Calculated properties

According to r2SCAN, the (0001) surface of Cu2NiMn3O8 [R-3m] (ending in half a plane of Ni over Cu) has a computed surface band gap of 0.32 eV. At the r2SCAN level, a (001)-oriented surface of Li₅NbO₅ [C2/m] (half a plane of Li termination above Li and O) shows a computed surface band gap of 3.59 eV. At the r2SCAN level, a (120)-oriented surface of SrB₂S₄ [P2₁/c] (2 S termination above SrS) shows a computed surface band gap of 2.74 eV. At the r2SCAN level, the (11-22) surface of LaInTeO6 [P312] (ending in O over O) shows a computed surface band gap of 2.73 eV. At the r2SCAN level, a (100)-oriented surface of orthorhombic antiperovskite Ca₃AsN (Ca termination above CaAsN) shows a computed surface band gap of 0.66 eV. According to r2SCAN, a (0001)-oriented surface of BaZn(CO₃)₂ [R3̄] (half a plane of Zn termination above CO₃) has a computed surface band gap of 4.43 eV.